Calculated properties

## Cs3In5F12 (#229), (2 1 0) facet
r2SCAN+rVV10 results
remark: perhaps lowered by a distortion
surface energy: 0.1 J/m2

## SrIn5 (#191), (10-10) facet, 17.9 Å film
r2SCAN results
surface energy: 0.6 J/m2

## NdAg2Ge2 (#139), (1 0 3) facet, Ag termination above Ge
r2SCAN results
surface energy: 0.9 J/m2

## Tl3Te2 (#164), (10-11) facet
r2SCAN results
surface energy: 0.1 J/m2

## Cu7Be6 (#166), (10-11) facet
r2SCAN results
surface energy: 2.1 J/m2

## V4Ru4Ir5 (I4/m), (101) surface, 10.5 Å film
PBEsol results
surface energy: 3.4 J/m2

## Sc2InN (#194), (10-11) facet
r2SCAN results
surface energy: 1.4 J/m2

## RbLaF4 (#62), (1 0 1) facet, Rb termination above F and F
r2SCAN results
surface energy: 0.5 J/m2

## Sc3CoRu3In (#166), (11-20) facet
r2SCAN results
surface energy: 1.9 J/m2

## Y3Pt2Zn3 (#63), (0 1 0) facet
r2SCAN results
surface energy: 1.0 J/m2

## LaY7O12 (#15), (2 1 -1) facet
r2SCAN results
surface energy: 1.0 J/m2

## TiV2Mo (Immm), (001) surface
r2SCAN results
surface energy: 2.4 J/m2

## Li6MgI8 (Fm-3m), (100) surface
r2SCAN results
surface energy: 0.1 J/m2

## Ba2ZnS3 (#62), (1 0 0) facet, Ba termination above S and S
r2SCAN+rVV10 results
surface energy: 0.8 J/m2

## LiNbIr6 (#225), (2 1 1) facet
r2SCAN results
surface energy: 2.7 J/m2

## cubic SrTiO3 (Pm-3m), (210) surface
r2SCAN results
surface energy: 1.3 J/m2